Q: What does HSE06 hybrid DFT give for Nb on Al's site in amorphous HfAl2O5 (remark: this method missed its lab check; a learned potential made the glass)?
A: The standard deviation of the vertical +2 → +1 trap level above the valence band edge, taken over sites is 0.13 eV, the standard deviation of the vertical +1 → +2 trap level above the valence band edge, taken over sites is 0.24 eV, the standard deviation of the vertical +1 → 0 trap level above the valence band edge, taken over sites is 0.15 eV, the standard deviation of the vertical 0 → +1 trap level above the valence band edge, taken over sites is 0.24 eV and the standard deviation of the vertical -1 → 0 trap level above the valence band edge, taken over sites is 0.29 eV.

Q: What does HSE06 hybrid DFT give for Re(In) in amorphous indium-gallium-zinc-oxygen (14.3 at.% In, 14.3 at.% Ga, 14.3 at.% Zn and 57.1 at.% O) (remark: this method missed its lab check; a learned potential made the glass; only 3 of 6 sites gave a value)?
A: The standard deviation of the vertical 0 → +1 trap level above the valence band edge, taken over sites is 1.12 eV.